## UNiSb (space group P63/mmc)
r2SCAN results
remark: another spin order may be lower
net moment: 2.96 μB/formula unit

## NaRu3Si2 (space group P6/mmm)
r2SCAN results
remark: another spin order may be lower
net moment: 2.37 μB/formula unit

## VZrC2 (space group P6_3/mmc)
r2SCAN results
total magnetic moment per formula unit: 0.67 μ_B

## GaMnFe2 (space group Fm-3m)
r2SCANh results
remark: in its own antiferromagnetic order
net moment: 0.00 μB/formula unit

## ScZr2As3 (space group P4/nmm)
r2SCAN results
total magnetic moment: 0.00 μB/formula unit

## PuCs2Cl6 (space group P-3m1)
PBE0 results
net magnetic moment: 4.00 μB/formula unit

## Pd3Mn3P2 (space group P-62m)
r2SCAN results
total magnetic moment: 12.34 μB per formula unit

## Co20Nb3C6 (space group Fm-3m)
PBE results
remark: another spin order may be lower
magnetic moment: 12.59 μB per formula unit